{"compound": "HfTiN₂ (hafnium titanium nitride)", "space_group": "R3m", "method": "DFT-PBEsol", "volume of the unit cell (hexagonal axes) [Å³]": 157.0, "number of atoms in the cell": 12, "volume per atom [Å³]": 13.08}
{"compound": "tetragonal germanium phosphide", "method": "r²SCAN+D4", "volume of the unit cell [Å³]": 70.52, "number of atoms in the cell": 4}
{"compound": "Pt9SnSb2", "space_group": "P2/m", "method": "DFT-r2SCAN", "volume of the unit cell (Z = 1) [Å³]": 200.6, "volume per atom [Å³]": 16.72}
{"compound": "Pr₂Ru₃Ge₅ (praseodymium ruthenium germanide)", "space_group": "P4/mnc", "method": "DFT-PBEsol", "volume of the unit cell [Å³]": 710.0, "number of atoms in the cell": 40, "volume per atom [Å³]": 17.75}
{"compound": "Pd-Cu-Al compound Pd₆CuAl", "space_group": "P4/mmm", "method": "DFT-r2SCAN", "volume of the unit cell [Å³]": 114.6, "number of atoms in the cell": 8}
{"compound": "Ca-In compound CaIn₄", "space_group": "Imma", "method": "DFT-r2SCAN", "volume of the unit cell (20 atoms) [Å³]": 520.6}
{"compound": "GePt₂Si", "space_group": "Pmn2₁", "method": "DFT-PBEsol", "volume of the unit cell [Å³]": 123.8, "number of atoms in the cell": 8}
{"compound": "AsBrGaH", "space_group": "P3m1", "method": "HSE06+D3", "volume of the unit cell (Z = 1) [Å³]": 88.36}
{"compound": "Zr₂Zn₃Ge (zirconium zinc germanide)", "space_group": "Pmm2", "method": "DFT (LDA)", "volume of the unit cell (6 atoms) [Å³]": 97.26}
{"compound": "PbHg₂F₆ (lead mercury fluoride)", "space_group": "I4/mmm", "method": "r²SCAN+rVV10", "volume of the unit cell [Å³]": 268.6, "number of formula units Z": 2}
{"compound": "Fe-Pd compound FePd₈", "space_group": "I4/mmm", "method": "DFT-r2SCAN", "volume of the unit cell (18 atoms) [Å³]": 264.2}
{"compound": "wurtzite aluminum nitride", "space_group": "P6₃mc", "method": "PBEsol+D3(BJ)", "volume of the unit cell (4 atoms) [Å³]": 41.42}